DFT results

Ba1 Nb1 O3 (Cmmm) (in the SrNbO₃ lattice) was studied in PBEsol+DMFT, where its electronic heat capacity coefficient equals 3.955 mJ/(mol K²).
the N1 Ni8 (111) surface (Fm-3m) (16.4 Å thick film) was studied in PBEsol+DMFT, where its electronic heat capacity coefficient equals 87.885 mJ/(mol K²).
TiAlIr2Co4 (Pmm2) was studied in PBEsol+DMFT, where its electronic heat capacity coefficient equals 48.160 mJ/(mol K²).
Within PBEsol+DMFT, Cd1 Co2 Sc1 (C2/m) is found to have an electronic heat capacity coefficient of 20.084 mJ/(mol K²).
Within PBEsol+DMFT, Al3 Co3 Ga1 (R-3m) is found to have an electronic heat capacity coefficient of 21.308 mJ/(mol K²).
Ge1 Mo1 P1 (P4/nmm) was studied in PBEsol+DMFT, where its electronic heat capacity coefficient equals 6.279 mJ/(mol K²).
Within PBEsol+DMFT, Co7 Rh1 (P-6m2) ((11-20) plane strained biaxially by -2.4%) is found to have an electronic heat capacity coefficient of 129.92 mJ/(mol K²).
Within PBEsol+DMFT, Cu2 Ga1 Rh1 Sc4 (R-3m) is found to have an electronic heat capacity coefficient of 10.448 mJ/(mol K²).
Al1 Cu1 Ti1 (Imma) was studied in PBEsol+DMFT, where its electronic heat capacity coefficient equals 16.191 mJ/(mol K²).
the Al3 Co1 Ir1 Rh1 (110) surface (P4mm) (4.2 Å thick film) was studied in PBEsol+DMFT, where its electronic heat capacity coefficient equals 36.624 mJ/(mol K²).
C2 Mn4 Pt1 Ta1 (Immm) was studied in PBEsol+DMFT, where its electronic heat capacity coefficient equals 32.272 mJ/(mol K²).
MoN (molybdenum mononitride) (I4/mmm) (in the CrN lattice) was studied in PBEsol+DMFT, where its electronic heat capacity coefficient equals 3.352 mJ/(mol K²).
Co3 Ni2 (C2/m) was studied in PBEsol+DMFT, where its electronic heat capacity coefficient equals 95.75 mJ/(mol K²).
Ge1 Ni7 (P-6m2) was studied in PBEsol+DMFT, where its electronic heat capacity coefficient equals 91.36 mJ/(mol K²).
Within PBEsol+DMFT, In3 Ti2 (P4/m) is found to have an electronic heat capacity coefficient of 11.600 mJ/(mol K²).
Within PBEsol+DMFT, La1 N2 Rh2 Sr1 (P-4m2) is found to have an electronic heat capacity coefficient of 5.448 mJ/(mol K²).
Nb1 Si1 W1 (Fmmm) was studied in PBEsol+DMFT, where its electronic heat capacity coefficient equals 6.216 mJ/(mol K²).
Hf1 S8 Ta2 V1 (P2/m) was studied in PBEsol+DMFT, where its electronic heat capacity coefficient equals 47.99 mJ/(mol K²).
Ga1 Ir2 Ti8 (C2/m) was studied in PBEsol+DMFT, where its electronic heat capacity coefficient equals 32.55 mJ/(mol K²).
Lu2Cu2S5 (P42/m) (on the lattice of La2Cu2S5) was studied in PBEsol+DMFT, where its electronic heat capacity coefficient equals 8.568 mJ/(mol K²).
Within PBEsol+DMFT, YNi2B2C (I4/mmm) is found to have an electronic heat capacity coefficient of 7.872 mJ/(mol K²). Experimentally, YNi2B2C (I4/mmm) has a Sommerfeld coefficient of 19.74 mJ/(mol K²) (single crystal, normal state, from 8 T data at 3.5-20 K, heat-pulse thermal relaxation calorimetry).
Cr1 Hf1 Se1 Zr1 (Amm2) (superlattice period 1 + 1) was studied in PBEsol+DMFT (remark: doubtful: the result may owe much to the strain of another method's geometry), where its electronic heat capacity coefficient equals 12.452 mJ/(mol K²).
C3 N2 Nb6 (C2/m) was studied in PBEsol+DMFT, where its electronic heat capacity coefficient equals 11.05 mJ/(mol K²).
Within PBEsol+DMFT, the In2 Ni1 Pd1 (110) surface (Fm-3m) (4.5 Å thick film) is found to have an electronic heat capacity coefficient of 8.732 mJ/(mol K²).
Within PBEsol+DMFT, the Ni2 Pd5 (100) surface (I4/mmm) (4.0 Å thick film) (remark: doubtful: the result may have an error that comes from the set-up or the analysis) is found to have an electronic heat capacity coefficient of 59.255 mJ/(mol K²).
Within PBEsol+DMFT, Ru5 Si4 Ta1 (P4/mmm) is found to have an electronic heat capacity coefficient of 8.59 mJ/(mol K²).
Within PBEsol+DMFT, Ti2CrCoPt2Al2 (P-4m2) is found to have an electronic heat capacity coefficient of 24.208 mJ/(mol K²).
Mo4 Ta5 (I4/mmm) was studied in PBEsol+DMFT, where its electronic heat capacity coefficient equals 14.994 mJ/(mol K²).
Within PBEsol+DMFT, Al6 Sc1 Ti1 (P-6m2) is found to have an electronic heat capacity coefficient of 9.616 mJ/(mol K²).
Hf1 Ni4 Si4 Ti1 Zr1 (Imm2) was studied in PBEsol+DMFT, where its electronic heat capacity coefficient equals 3.54 mJ/(mol K²).
Y5NiTe4 (I4/m) (on the lattice of Y5NiSe4) was studied in PBEsol+DMFT, where its electronic heat capacity coefficient equals 15.52 mJ/(mol K²).
Within PBEsol+DMFT, the anti-post-perovskite V₃PN (110) surface (5.9 Å thick film) is found to have an electronic heat capacity coefficient of 16.380 mJ/(mol K²).